Calculated properties

* vacancy-ordered double perovskite Br$_{6}$Cs$_{2}$Pt: DFT-PBEsol unit cell volume 1197 Å³, number of formula units Z 4
* C$_{14}$H$_{12}$N$_{2}$S$_{4}$ (space group No. 2): r²SCAN+D3(BJ) unit cell volume 348.4 Å³, number of atoms in the cell 32
* ordered Ge$_{1.5}$Sn$_{1.5}$N$_{4}$ (space group No. 174): PET-OMAD-S (machine-learned potential) unit cell volume 197.3 Å³, number of atoms in the cell 14
* BrF$_{2}$IRb$_{2}$ (space group No. 63): DFT-r2SCAN unit cell volume (Z = 4) 682.5 Å³
* ferroelectric LiNbO$_{3}$: SevenNet-0+D3(BJ) (machine-learned potential) unit cell volume (hexagonal axes, Z = 6) 322.8 Å³
* macedonite (O$_{3}$PbTi): DFT (LDA) unit cell volume (5 atoms) 60.61 Å³
* PbHfO3 (space group Cm): DFT-PBEsol unit cell volume (Z = 4) 281.6 Å³, volume per atom 14.08 Å³
* O$_{6}$SbTiTl (space group No. 149): r²SCAN+rVV10 unit cell volume 109.3 Å³, number of atoms in the cell 9
* C$_{2}$PbSnTi$_{4}$ (space group No. 10): DFT (LDA) unit cell volume (Z = 1) 117.9 Å³
* ordered Ge$_{0.625}$Si$_{0.375}$ (space group No. 8): GFN1-xTB (tight binding) unit cell volume (16 atoms) 374.0 Å³
* aragonite-type CO$_{3}$Pb: HSE06+D3 unit cell volume (Z = 4) 268.0 Å³, volume per atom 13.40 Å³
* CoMn (space group No. 67): DFT-r2SCAN unit cell volume (Z = 4) 97.92 Å³, volume per atom 12.24 Å³
* GeMoO$_{4}$ (space group No. 198): DFT-r2SCAN unit cell volume 384.5 Å³, number of formula units Z 4
* 2H-CrCuO$_{2}$: r²SCAN+U unit cell volume (8 atoms) 87.20 Å³, volume per atom 10.90 Å³
* Br$_{12}$CaCs$_{4}$Pb$_{3}$ (space group No. 229): MACE-MPA-0 (machine-learned potential) unit cell volume (Z = 2) 1698 Å³
* L12 MnNi$_{3}$ (space group No. 221): MEAM (force field) unit cell volume (4 atoms) 45.16 Å³, volume per atom 11.29 Å³
* AgBiF$_{4}$ (space group No. 123): rMS-RPBEl unit cell volume 97.17 Å³, number of formula units Z 1
* C$_{2}$EuOs$_{2}$ (space group No. 70): PBE+U unit cell volume 579.2 Å³, number of atoms in the cell 40
* AlAsO$_{4}$ (space group No. 82): MACE-MPA-0+D3(BJ) (machine-learned potential) unit cell volume (Z = 2) 199.7 Å³
* C$_{5}$Mo$_{2}$Ti$_{3}$ (space group No. 12): DFT-r2SCAN unit cell volume 202.6 Å³, number of formula units Z 2
* AuLiCu2 (space group P4/mmm): DFT (LDA) unit cell volume (Z = 1) 49.24 Å³
* Br$_{6}$Ca$_{2}$InNa (space group No. 146): MACE-MPA-0 (machine-learned potential) unit cell volume (hexagonal axes, 30 atoms) 1035 Å³
* AgGaTe$_{2}$ (space group No. 113): PET-OMat-S (machine-learned potential) unit cell volume (Z = 2) 214.6 Å³
* Ga$_{3}$Lu$_{2}$O$_{9}$Sc (space group No. 185): DFT-r2SCAN unit cell volume (30 atoms) 344.4 Å³
* B19 AuTi (space group No. 51): MACE-MPA-0 (machine-learned potential) unit cell volume (Z = 2) 68.06 Å³
* CuHg2AlTe4 (space group I-42m): DFT-PBEsol unit cell volume (Z = 2) 486.6 Å³, volume per atom 30.41 Å³
* C$_{2}$GaGeNb$_{4}$ (space group No. 187): SG4 unit cell volume (Z = 1) 112.6 Å³
* BaV2O5(SeO3) (space group Pnma): SCAN unit cell volume 673.9 Å³, number of atoms in the cell 48
* C$_{2}$IrU$_{2}$ (space group No. 139): DFT-r2SCAN unit cell volume 152.8 Å³, number of formula units Z 2
* BaO$_{6}$RuTe (space group No. 149): r²SCAN+rVV10 unit cell volume 136.9 Å³, number of formula units Z 1
* GePt$_{8}$Si$_{7}$ (space group No. 8): SevenNet-0 (machine-learned potential) unit cell volume 501.6 Å³, number of formula units Z 2, volume per atom 15.67 Å³
* BiS$_{3}$Sc$_{6}$Se$_{2}$ (space group No. 12): DFT-r2SCAN unit cell volume 480.5 Å³, number of formula units Z 2